Crystal; Case; Functional; Relative volume change [%]
hexagonal TiB2; at 1.5 GPa; DFT (PBEsol); -0.562